SrZrAu2Zn2 [P-3m1] was studied in PET-OMAD-S (machine-learned potential), where its bulk modulus equals 75 GPa. Within MACE-MPA-0 (machine-learned potential), Nb3Mn2Pd [P4/mmm] is found to have a bulk modulus of 205 GPa. ordered CdSe0.2S0.8 [R3m] was studied in r²SCAN, where its bulk modulus equals 58 GPa. HgI7 [P-1] was studied in r²SCAN+rVV10, where its bulk modulus equals 13 GPa. Within r²SCAN, Zr5Cd3 [P4/mmm] is found to have a bulk modulus of 89 GPa. CuBSe2 [C2/m] was studied in r²SCAN, where its bulk modulus equals 40 GPa. Within r²SCAN+rVV10, La2YSb3 [P-3m1] is found to have a bulk modulus of 60 GPa. Sc31IrAg32 [Im-3m] was studied in r²SCAN, where its bulk modulus equals 88 GPa. Within r²SCAN, K9Y3Si12O32F2 [P-1] is found to have a bulk modulus of 59 GPa. Sn4AsSbBr2 [P2/m] was studied in PET-OMat-S (machine-learned potential), where its bulk modulus equals 35 GPa. La4MgSi3O13 [P63] was studied in r²SCAN, where its bulk modulus equals 126 GPa. ScSI [Pmmn] was studied in r²SCAN+rVV10, where its bulk modulus equals 25 GPa. Within r²SCAN+rVV10, EuCuBi [P63/mmc] is found to have a bulk modulus of 51 GPa. InTe [Fm-3m] was studied in r²SCAN+rVV10, where its bulk modulus equals 50 GPa. In the lab, it shows a bulk modulus of 69.7 GPa (6-coordinate). Within PET-OMat-S (machine-learned potential), TiTaIrNi5 [Pmm2] is found to have a bulk modulus of 215 GPa. MgZr2 [R-3m] was studied in r²SCAN, where its bulk modulus equals 72 GPa. Within r²SCAN, SrPd3O6 [Cmmm] is found to have a bulk modulus of 178 GPa. Within r²SCAN, Ti3ZnN [Pm-3m] is found to have a bulk modulus of 174 GPa. ZrTaAlC [Cm] was studied in PBEsol, where its bulk modulus equals 165 GPa. Within r²SCAN, Li2PbGeS4 [I-42m] is found to have a bulk modulus of 41 GPa. Within r²SCAN+rVV10, Ba3SiO5 [I4/mcm] is found to have a bulk modulus of 88 GPa. BiCoRuO6 [P312] was studied in r²SCAN+U, where its bulk modulus equals 135 GPa. CuIn2AsTe2 [I-4m2] was studied in r²SCAN+rVV10, where its bulk modulus equals 55 GPa. Within r²SCAN, CaBe2Ge2-type GdIr2Si2 is found to have a bulk modulus of 191 GPa. Within PBEsol, TaPt [P4/mmm] is found to have a bulk modulus of 274 GPa. RbC6HO4Cl2·2H2O [P21/c] was studied in r²SCAN+rVV10, where its bulk modulus equals 22 GPa. SrTiIrGa [F-43m] was studied in r²SCAN, where its bulk modulus equals 115 GPa. Within r²SCAN+rVV10, Ba2Au2Bi3 [C2/m] is found to have a bulk modulus of 50 GPa. Mg(VO)2(PO4)2 [C2/m] was studied in r²SCAN+U, where its bulk modulus equals 116 GPa. VTe4 [P4/nbm] was studied in r²SCAN+rVV10, where its bulk modulus equals 37 GPa. MgNi5P2 [Immm] was studied in r²SCAN, where its bulk modulus equals 165 GPa. Within PET-OMAD-S (machine-learned potential), RbSbSeTe [R3m] is found to have a bulk modulus of 29 GPa.